First-principles data

1. Tl2MgSnO6 (R3): r²SCAN shifted to the HSE06 gap n(0) 2.20, ion-clamped dielectric constant 4.86, refractive index at 589 nm 2.38, zero-frequency electronic birefringence Δn(0) 0.125, optical birefringence at 589 nm 0.115, threshold energy for direct absorption of 1 per micrometer 2.38 eV
2. Cs3Na2NpCl9 (P-3m1): r²SCAN+rVV10 shifted to the HSE06 gap n(0) 1.69, ion-clamped dielectric constant 2.86, refractive index at 589 nm 1.73, zero-frequency electronic birefringence Δn(0) 0.011, optical birefringence at 589 nm 0.016, threshold energy for direct absorption of 1 per micrometer 3.11 eV
3. La₂O₆S (No. 15): r²SCAN shifted to the HSE06 gap n(0) 1.84, ion-clamped dielectric constant 3.38, refractive index at 589 nm 1.86, zero-frequency electronic birefringence Δn(0) 0.033, optical birefringence at 589 nm 0.036, reciprocal dispersive power 58
4. AsI₃S₂₄ (No. 160): r²SCAN+rVV10 shifted to the HSE06 gap n(0) 2.31, ion-clamped dielectric constant 5.35, refractive index at 589 nm 2.45, zero-frequency electronic birefringence Δn(0) 0.453, optical birefringence at 589 nm 0.543, reciprocal dispersive power 12; vs lab value: refractive index 1.8636 (at 589 nm, along c)
5. AgCoO₈S₂ (No. 2): r²SCAN+U shifted to the HSE06 gap n(0) 1.98, ion-clamped dielectric constant 3.91, refractive index at 589 nm 2.37, zero-frequency electronic birefringence Δn(0) 0.133, optical birefringence at 589 nm 0.460, threshold energy for direct absorption of 1 per micrometer 2.14 eV
6. As₂Ba₂Na₃PSr (No. 38): r²SCAN+rVV10 shifted to the HSE06 gap n(0) 2.74, ion-clamped dielectric constant 7.50, refractive index at 589 nm 3.37, zero-frequency electronic birefringence Δn(0) 0.006, optical birefringence at 589 nm 0.139, threshold energy for direct absorption of 1 per micrometer 1.75 eV
7. O₄VZr (No. 109): r²SCAN+U shifted to the HSE06 gap n(0) 2.42, ion-clamped dielectric constant 5.87, refractive index at 589 nm 2.76, zero-frequency electronic birefringence Δn(0) 0.114, optical birefringence at 589 nm 0.053, threshold energy for direct absorption of 1 per micrometer 2.26 eV
8. BaCaPb (Pnma): r²SCAN shifted to the HSE06 gap with spin–orbit coupling n(0) 4.06, ion-clamped dielectric constant 16.4, refractive index at 589 nm 3.63, zero-frequency electronic birefringence Δn(0) 0.246, optical birefringence at 589 nm 0.615, threshold energy for direct absorption of 1 per micrometer 0.48 eV
9. C₄H₈GeO₈ (No. 14): r²SCAN+rVV10 shifted to the HSE06 gap n(0) 1.61, ion-clamped dielectric constant 2.58, refractive index at 589 nm 1.62, zero-frequency electronic birefringence Δn(0) 0.078, optical birefringence at 589 nm 0.081, reciprocal dispersive power 67
10. FrH₂N (No. 11): r²SCAN shifted to the HSE06 gap n(0) 1.71, ion-clamped dielectric constant 2.93, refractive index at 589 nm 1.75, zero-frequency electronic birefringence Δn(0) 0.077, optical birefringence at 589 nm 0.118, threshold energy for direct absorption of 1 per micrometer 2.99 eV
11. Sr2Sb2O2S3 (C2/m): r²SCAN shifted to the HSE06 gap n(0) 2.86, ion-clamped dielectric constant 8.16, refractive index at 589 nm 3.39, zero-frequency electronic birefringence Δn(0) 1.018, optical birefringence at 589 nm 1.770, threshold energy for direct absorption of 1 per micrometer 1.77 eV
12. Li₈O₆Pt (No. 148): r²SCAN shifted to the HSE06 gap n(0) 1.92, ion-clamped dielectric constant 3.67, refractive index at 589 nm 1.96, zero-frequency electronic birefringence Δn(0) 0.035, optical birefringence at 589 nm 0.041, reciprocal dispersive power 27
13. AcGaO₈P₂ (No. 147): r²SCAN shifted to the HSE06 gap n(0) 1.73, ion-clamped dielectric constant 2.98, refractive index at 589 nm 1.74, zero-frequency electronic birefringence Δn(0) 0.010, optical birefringence at 589 nm 0.011, reciprocal dispersive power 75
14. C16H20O2P2 (P21/c): r²SCAN+rVV10 shifted to the HSE06 gap n(0) 1.83, ion-clamped dielectric constant 3.34, refractive index at 589 nm 1.91, zero-frequency electronic birefringence Δn(0) 0.342, optical birefringence at 589 nm 0.440, reciprocal dispersive power 12
15. MgHgS2 (R-3m): r²SCAN shifted to the HSE06 gap n(0) 2.32, ion-clamped dielectric constant 5.37, refractive index at 589 nm 2.46, zero-frequency electronic birefringence Δn(0) 0.747, optical birefringence at 589 nm 0.898, threshold energy for direct absorption of 1 per micrometer 3.03 eV
16. Ba2CuIrO6 (I4/m): r²SCAN shifted to the HSE06 gap n(0) 2.76, ion-clamped dielectric constant 7.64, refractive index at 589 nm 3.83, zero-frequency electronic birefringence Δn(0) 0.466, optical birefringence at 589 nm 1.473, threshold energy for direct absorption of 1 per micrometer 2.00 eV
17. KPbBiBr6 (P-31c): r²SCAN shifted to the HSE06 gap with spin–orbit coupling n(0) 2.10, ion-clamped dielectric constant 4.40, refractive index at 589 nm 2.25, zero-frequency electronic birefringence Δn(0) 0.034, optical birefringence at 589 nm 0.047, reciprocal dispersive power 8.4
18. C₁₃H₈N₄S₄ (No. 15): r²SCAN+rVV10 shifted to the HSE06 gap n(0) 1.95, ion-clamped dielectric constant 3.79, refractive index at 589 nm 2.05, zero-frequency electronic birefringence Δn(0) 0.466, optical birefringence at 589 nm 0.610, reciprocal dispersive power 11
19. AlK₅O₂₂W₆ (No. 5): r²SCAN shifted to the HSE06 gap n(0) 1.87, ion-clamped dielectric constant 3.48, refractive index at 589 nm 1.90, zero-frequency electronic birefringence Δn(0) 0.046, optical birefringence at 589 nm 0.048, reciprocal dispersive power 33
20. BaAgTaSe4 (P21/m): r²SCAN+rVV10 shifted to the HSE06 gap n(0) 2.60, ion-clamped dielectric constant 6.74, refractive index at 589 nm 2.91, zero-frequency electronic birefringence Δn(0) 0.138, optical birefringence at 589 nm 0.194, threshold energy for direct absorption of 1 per micrometer 2.46 eV
21. O₈P₂SnSrZn (No. 2): r²SCAN shifted to the HSE06 gap n(0) 1.77, ion-clamped dielectric constant 3.12, refractive index at 589 nm 1.80, zero-frequency electronic birefringence Δn(0) 0.046, optical birefringence at 589 nm 0.056, reciprocal dispersive power 30
22. ErK₄Se₈Tb₃ (No. 166): r²SCAN+rVV10 shifted to the HSE06 gap n(0) 2.29, ion-clamped dielectric constant 5.23, refractive index at 589 nm 2.43, zero-frequency electronic birefringence Δn(0) 0.127, optical birefringence at 589 nm 0.176, threshold energy for direct absorption of 1 per micrometer 3.46 eV
23. AgTcCl5 (P-1): r²SCAN+rVV10 shifted to the HSE06 gap n(0) 2.18, ion-clamped dielectric constant 4.75, refractive index at 589 nm 2.61, zero-frequency electronic birefringence Δn(0) 0.184, optical birefringence at 589 nm 0.679, threshold energy for direct absorption of 1 per micrometer 2.12 eV
24. Au₂Cs₂Se₃ (No. 15): r²SCAN+rVV10 shifted to the HSE06 gap n(0) 2.39, ion-clamped dielectric constant 5.73, refractive index at 589 nm 2.68, zero-frequency electronic birefringence Δn(0) 0.225, optical birefringence at 589 nm 0.396, threshold energy for direct absorption of 1 per micrometer 2.40 eV
25. Cl₆CsMnNa (No. 149): r²SCAN+U+rVV10 shifted to the HSE06 gap n(0) 1.80, ion-clamped dielectric constant 3.23, refractive index at 589 nm 1.94, zero-frequency electronic birefringence Δn(0) 0.002, optical birefringence at 589 nm 0.003, threshold energy for direct absorption of 1 per micrometer 2.50 eV
26. C₈H₆Br₄ (No. 2): r²SCAN+rVV10 shifted to the HSE06 gap n(0) 1.87, ion-clamped dielectric constant 3.51, refractive index at 589 nm 1.93, zero-frequency electronic birefringence Δn(0) 0.330, optical birefringence at 589 nm 0.386, reciprocal dispersive power 20
27. BiCs₃Se₆Y₂ (No. 12): r²SCAN shifted to the HSE06 gap with spin–orbit coupling n(0) 2.49, ion-clamped dielectric constant 6.20, refractive index at 589 nm 2.77, zero-frequency electronic birefringence Δn(0) 0.140, optical birefringence at 589 nm 0.230, threshold energy for direct absorption of 1 per micrometer 2.70 eV
28. F₆GaInSr (No. 149): r²SCAN shifted to the HSE06 gap n(0) 1.57, ion-clamped dielectric constant 2.47, refractive index at 589 nm 1.60, zero-frequency electronic birefringence Δn(0) 0.016, optical birefringence at 589 nm 0.017, reciprocal dispersive power 25
29. C₁₄H₁₈N₄O₃ (No. 2): r²SCAN+rVV10 shifted to the HSE06 gap n(0) 1.72, ion-clamped dielectric constant 2.95, refractive index at 589 nm 1.76, zero-frequency electronic birefringence Δn(0) 0.262, optical birefringence at 589 nm 0.298, reciprocal dispersive power 24
30. AgAsCa (No. 186): r²SCAN shifted to the HSE06 gap n(0) 3.60, ion-clamped dielectric constant 12.9, refractive index at 589 nm 4.15, zero-frequency electronic birefringence Δn(0) 0.500, optical birefringence at 589 nm 0.081, threshold energy for direct absorption of 1 per micrometer 0.56 eV
31. MnTiS4 (C2/m): r²SCAN+rVV10 shifted to the HSE06 gap n(0) 3.84, ion-clamped dielectric constant 14.7, refractive index at 589 nm 3.70, zero-frequency electronic birefringence Δn(0) 1.139, optical birefringence at 589 nm 0.382, threshold energy for direct absorption of 1 per micrometer 1.03 eV
32. Na₂O₇Si₂Sn (No. 2): r²SCAN shifted to the HSE06 gap n(0) 1.63, ion-clamped dielectric constant 2.65, refractive index at 589 nm 1.64, zero-frequency electronic birefringence Δn(0) 0.008, optical birefringence at 589 nm 0.008, reciprocal dispersive power 64